DFT results

r²SCAN+U predicts that Mn6Cr9O20 (Cm) has a density of 4.90 g/cm³. r²SCAN+rVV10 gives a self-trapped hole (STH) in rubidium cadmium trichloride (RbCdCl3) (Pnma) a trapping energy of 0.77 eV, a level above valence band of 2.44 eV, a distortion energy of 1.67 eV and a hopping barrier of 0.20 eV. HSE06 gives Cu2AlF6 (Pnnm) a sizes of the largest moments within atomic spheres (Cu) of 0.44 μB. r2SCAN predicts that the (001) face of barium zinc oxysulfide (BaZnOS) (Cmcm) (top layer half a plane of BaZnS, then O) has an outer atoms move out from slab middle (Ba) of -0.30 Å, an outer atoms move out from slab middle (Zn) of -0.32 Å and an outer atoms move out from slab middle (S) of 0.30 Å. r²SCAN+rVV10 predicts that Ba2GeAsP (P2_1/m) has a permittivity at 633 nm (ε1) of 5.6 and a permittivity at 633 nm (ε2) of 4.8. r²SCAN + SOC predicts that Li3LaBi2 (P-3m1) (remark: The undoped crystal's own electrons and holes change the coefficient by 10 μV/K or more up to 10¹⁹ per cm³ at 300 K, up to 10²⁰ at 600 K and up to 10²⁰ at 900 K, and the second set's often at heavier doping and lower temperature too. Those values, of which some even have their sign reversed, hang on the overlap, and on giving electrons and holes the same relaxation time. r2SCAN can close a real gap. HSE06 gives these bands no gap) has a undoped Seebeck coefficient (a, 300 K) of -73 μV/K, a undoped Seebeck coefficient (a, 600 K) of -53 μV/K, a undoped Seebeck coefficient (a, 900 K) of -44 μV/K, a undoped Seebeck coefficient (c, 300 K) of 35 μV/K, a undoped Seebeck coefficient (c, 600 K) of 55 μV/K and a undoped Seebeck coefficient (c, 900 K) of 78 μV/K. HSE06 gives silver tetrafluoroaurate (AgAuF4) (Fddd) a calculated least direct gap of 3.10 eV, a calculated band gap with spin-orbit coupling of 3.14 eV and a calculated least direct gap with spin-orbit coupling of 3.14 eV. r2SCAN predicts that BaSnSi2O6 (Cmcm) has an energy above hull of 1 meV/atom, a cohesive energy of 6.00 eV/atom, a density of 4.48 g/cm³ and a formation energy with spin-orbit coupling of -2.830 eV/atom.